Calculated properties

1. FeMoO4 (I41md), transition: Néel: HSE06 fit to orders HSE06 Weiss constant from a fit to ordered spin states -546 K